First-principles data

ScRh$_3$B$_4$ [P6$_3$/m, No. 176]; DFT (r2SCAN); wavelength of the dip in R(λ) 490 nm; reflectivity at the dip 48 %
tetragonal pentamolybdenum trisilicide [I4/mcm, No. 140]; DFT (r2SCAN); wavelength of the dip in R(λ) 540 nm; reflectivity at the dip 52 %
BaIr$_2$GaB [I4mm, No. 107]; DFT (r2SCAN); wavelength of the dip in R(λ) 470 nm; reflectivity at the dip 34 %
La$_2$TaIr$_3$Si$_4$ [P$\bar{4}$m2, No. 115]; DFT (r2SCAN); wavelength of the dip in R(λ) 510 nm; reflectivity at the dip 42 %
Y$_2$AgAu [P4/mmm, No. 123]; DFT (r2SCAN); wavelength of the dip in R(λ) 430 nm; reflectivity at the dip 26 %
CrFe4 [Fmmm]; DFT (r2SCAN); wavelength of the dip in R(λ) 450 nm; reflectivity at the dip 55 %
CaZr$_2$N$_3$ [Immm, No. 71]; DFT (r2SCAN); wavelength of the dip in R(λ) 620 nm; reflectivity at the dip 19 %
AuNbS$_2$ [P6$_3$/mmc, No. 194]; DFT (r2SCAN); wavelength of the dip in R(λ) 470 nm; reflectivity at the dip 33 %